DFT results

With r²SCAN, we obtain for tetragonal Zn2Ru2P (#127) a plasma frequency of 4.03 eV, a rms Fermi velocity of 5.20 ×10⁵ m/s, a resistivity times mean free path of 17.0 ×10⁻¹⁶ Ω m², a lowest plasma frequency of 2.48 eV, a highest plasma frequency of 6.02 eV and a resistivity times mean free path along best axis of 7.78 ×10⁻¹⁶ Ω m².
With r²SCAN, we obtain for Tb2MgGe2 (P4/mbm) a plasma frequency of 2.63 eV, a rms Fermi velocity of 4.83 ×10⁵ m/s, a resistivity times mean free path of 35.7 ×10⁻¹⁶ Ω m², a lowest plasma frequency of 2.29 eV, a highest plasma frequency of 3.20 eV and a resistivity times mean free path along best axis of 23.9 ×10⁻¹⁶ Ω m².